Simulation summary

FeSbO4 (I41md); r2SCAN+rVV10; largest atomic moment 3.87 μB; magnetisation 0.00 T; lead of parallel spins over the best other order -154 meV per magnetic atom
Be2PtCo2 (I4/mmm); r2SCAN (remark: the magnetic order is undecided); largest atomic moment 1.76 μB; magnetisation 0.70 T; size of the spin polarisation at Fermi level 68 %; lead of parallel spins over the best other order 2.7 meV per magnetic atom